{"formula": "Ti5Te", "sg": "Cmmm", "xc": "PBEsol+DMFT", "electronic specific-heat coefficient γ [mJ/(mol K²)]": 32.376}
{"formula": "Sn2Al3RhY3(10-10)", "sg": "P-62m", "case": "6.2 Å slab", "xc": "PBEsol+DMFT", "electronic specific-heat coefficient γ [mJ/(mol K²)]": 15.534}
{"formula": "TiCr2AlC2 (chromium titanium aluminum carbide)", "sg": "P6_3/mmc", "case": "ε_[0001] = +1%, uniaxial", "xc": "PBEsol+DMFT", "electronic specific-heat coefficient γ [mJ/(mol K²)]": 17.598}
{"formula": "CoIr4(0001)", "sg": "R-3m", "case": "10.8 Å slab", "xc": "PBEsol+DMFT", "electronic specific-heat coefficient γ [mJ/(mol K²)]": 23.270}
{"formula": "Al2CuCo3", "sg": "P3m1", "xc": "PBEsol+DMFT", "electronic specific-heat coefficient γ [mJ/(mol K²)]": 42.570}
{"formula": "FeMnTa2(110)", "sg": "P4/mmm", "case": "4.3 Å slab", "xc": "PBEsol+DMFT", "electronic specific-heat coefficient γ [mJ/(mol K²)]": 21.052}
{"formula": "Ru2YP2", "sg": "I4/mmm", "xc": "PBEsol+DMFT", "electronic specific-heat coefficient γ [mJ/(mol K²)]": 4.945}
{"formula": "NaRh3B", "sg": "P6/mmm", "case": "on the lattice of NaPt3B", "xc": "PBEsol+DMFT", "electronic specific-heat coefficient γ [mJ/(mol K²)]": 15.330}
{"formula": "PtRh3Sr2", "sg": "R-3m", "case": "at 2.5 GPa", "xc": "PBEsol+DMFT", "electronic specific-heat coefficient γ [mJ/(mol K²)]": 14.400}
{"formula": "NbS2 (niobium disulphide)", "sg": "R-3m", "case": "ε_[11-20] = -3%, uniaxial", "xc": "PBEsol+DMFT", "electronic specific-heat coefficient γ [mJ/(mol K²)]": 4.767, "measured": "unstrained NbS2 (2H, P63/mmc): Sommerfeld coefficient = 18 mJ/(mol K²) (approximate value)"}
{"formula": "FePrSi2", "sg": "Cmcm", "xc": "PBEsol+DMFT", "electronic specific-heat coefficient γ [mJ/(mol K²)]": 7.172}
{"formula": "Al3ZnCo2", "sg": "P4/mmm", "xc": "PBEsol+DMFT", "electronic specific-heat coefficient γ [mJ/(mol K²)]": 18.114}